{"compound": "manganese metavanadate (MnV2O6)", "space_group": "C2/c", "method": "r²SCAN+U", "cell volume (36 atoms) [Å³]": 505.1}
{"compound": "CdZn12", "space_group": "I4/mmm", "method": "r2SCAN meta-GGA", "cell volume [Å³]": 398.1, "number of formula units Z": 2}
{"compound": "Cd4ZnSeTe4", "space_group": "R3m", "method": "r2SCAN meta-GGA", "cell volume (hexagonal axes) [Å³]": 977.5, "number of formula units Z": 3}
{"compound": "In3AlP4", "space_group": "Cmmm", "method": "SCAN+rVV10", "cell volume [Å³]": 310.7, "number of formula units Z": 2}
{"compound": "germanium dioxide (GeO2)", "space_group": "Pna21", "method": "N12", "cell volume (Z = 4) [Å³]": 195.8}
{"compound": "ordered Zn0.5Hg0.5Te", "space_group": "P-4m2", "method": "DFT-LDA", "cell volume [Å³]": 122.8, "number of atoms in the cell": 4, "volume per atom [Å³]": 30.69}
{"compound": "Ag2InGaO4", "space_group": "P-3m1", "method": "r2SCAN meta-GGA", "cell volume [Å³]": 106.8, "number of formula units Z": 1}
{"compound": "MgCd3Ta4Cu16", "space_group": "P-43m", "method": "GGA-PBEsol", "cell volume [Å³]": 323.3, "number of formula units Z": 1}